[HSE06 + spin-orbit coupling] junction between GaAsSb (12.5% Sb) and In0.75Ga0.25As0.3125P0.6875 grown on GaAs(001): barrier height for electrons going from the first layer to the second layer = -0.178 eV, barrier height for holes going from the first layer to the second layer = 0.338 eV, calculated Eg(first layer) = 1.06 eV, calculated Eg(second layer) = 1.22 eV
[r2SCAN+U and HSE06] AgFeC2O6 in R-3: static relative permittivity = 10
[r²SCAN] SnLaSbO6 in P312, 600 K: median mean free path of heat-carrying phonons = 14 nm, v_median of heat-carrying phonons = 2.7 km s⁻¹, median lifetime of the phonons responsible for heat conduction = 5.2 ps
[r²SCAN] Ti5Ru in C2/m, (001) surface: E_surf = 2.2 J m-2
[r²SCAN] SrRhSn intermetallic in C2/m (remark: metallic, and in good metals electrons carry most of the heat): bulk/shear modulus ratio = 1.85, speed of longitudinal sound waves = 3.49 km s⁻¹, transverse wave speed cT = 1.95 km s⁻¹, Debye sound velocity vD = 2.17 km s⁻¹, Debye characteristic temperature = 218 K, minimum lattice thermal conductivity = 0.47 W/m-K
[r²SCAN] SrAgIn intermetallic in Imm2: resistivity × MFP, worst axis = 36.6 ×10⁻¹⁶ Ω m²
[MACE-MPA-0 (machine-learned potential)] AgSeO3 in P21/m, +3% biaxial strain in the (001) plane: cell volume per atom = 14 Å³/atom
[HSE] BeZn4Se2Te3 in Cm: lowest zone-center optical phonon frequency (negative if imaginary) = 49.22 1/cm
[r2SCAN+rVV10] rubidium potassium bismuth antimonide Rb4K2BiSb in P-6m2, 121Sb Mössbauer spectroscopy: chemical isomer shift of antimony with respect to InSb = 0.84 mm/s, eQV_zz(Sb) = -0.98 mm/s, antimony electric field gradient (Vzz) = 2.25 ×10²¹ V/m², ηQ(Sb) = 0.00
[r²SCAN] Ca2TaIr4Ga3 intermetallic in P-4m2: calcium electric field gradient (Vzz) = -0.41 ×10²¹ V/m², ηQ(Ca) = 0.50, Ca quadrupolar coupling magnitude = 0.408 MHz, highest-frequency Ca NQR line = 0.085 MHz, ηQ(Ta) = 0.00
[r²SCAN] hafnium chromium zinc carbide Hf2Cr4Zn3C3 in C2/c: magnetization M = 0.0 μB per atom
[r²SCAN] KZn13 intermetallic in Fm-3c: ε1 at 633 nm = -17, imaginary part of the dielectric function at 633 nm = 36
[r²SCAN] cobalt aluminum boride Co21Al2B6 in Fm-3m: N_3d(EF) of Co in states/(eV·Co atom) = 1.02, N_3p(EF) of Al in states/(eV·Al atom) = 0.21, N_2p(EF) of B in states/(eV·B atom) = 0.21
[r2SCAN+rVV10] berndtite (tin disulfide) in P-3m1: cell volume per atom = 23 Å³/atom
[GGA-PBEsol] cesium silver selenide CsAgSe in P4/nmm: directional harmonic mean hole mass ⟨1/mh*⟩⁻¹ = 0.607 mₑ, polycrystalline shear modulus in the Voigt-Reuss-Hill approximation = 11.27 GPa, polycrystalline Young's modulus (Hill) = 28.87 GPa, stiffness matrix element C11 = 45.87 GPa, stiffness matrix element C12 = 7.62 GPa
[r²SCAN] barium lead osmium oxide Ba2PbOsO6 in P-1: N_5d(EF) of Ba in states/(eV·Ba atom) = 0.069, N_6s(EF) of Pb in states/(eV·Pb atom) = 0.028, N_6p(EF) of Pb in states/(eV·Pb atom) = 0.043, N_5d(EF) of Os in states/(eV·Os atom) = 1.66, N_2p(EF) of O in states/(eV·O atom) = 0.29